Formula  Space group  System  Method  Remark  Result
Na₆Cu₉(PO₄)₈  P1̄  -  r2SCAN  -  density 3.89 g/cc; decomposition energy (negative if stable) -9 meV per atom; E_coh per atom 4.81 eV per atom
breithauptite (nickel monoantimonide)  P6₃/mmc  at 10 GPa  WC  doubtful  average Fermi velocity 6.596 10⁵ m/s